Simulation summary

Task: estimate the DFT (r2SCAN) result for Mg3RhIn2 in Cmmm.
Answer: width of the hyperbolic frequency range 0.00 eV and avg. Im ε_inter for λ from 800 to 2500 nm 53

Task: estimate the DFT (r2SCAN) result for CaIn4Ga2 in P4/nbm.
Answer: width of the hyperbolic frequency range 0.00 eV and avg. Im ε_inter for λ from 800 to 2500 nm 34

Task: estimate the DFT (r2SCAN) result for NiAuSn2 in Pmmn.
Answer: width of the hyperbolic frequency range 0.00 eV and avg. Im ε_inter for λ from 800 to 2500 nm 47

Task: estimate the DFT (r2SCAN) result for ordered BaPt2Sb1.5As0.5 in P-4m2.
Answer: width of the hyperbolic frequency range 0.00 eV and avg. Im ε_inter for λ from 800 to 2500 nm 26

Q: What does DFT (r2SCAN) give for Ba2Au6GeSb in C2/m?
A: The width of the hyperbolic frequency range is 0.00 eV and the avg. Im ε_inter for λ from 800 to 2500 nm is 37.

Q: What does DFT (r2SCAN) give for ZnGa4Al7 in P-3m1?
A: The width of the hyperbolic frequency range is 0.00 eV and the avg. Im ε_inter for λ from 800 to 2500 nm is 79.

Task: estimate the DFT (r2SCAN) result for La4Pd2Cu5 in P2/m.
Answer: width of the hyperbolic frequency range 0.00 eV and avg. Im ε_inter for λ from 800 to 2500 nm 38

Task: estimate the DFT (r2SCAN) result for Sr2PtZn2 in C2/m.
Answer: width of the hyperbolic frequency range 0.00 eV and avg. Im ε_inter for λ from 800 to 2500 nm 32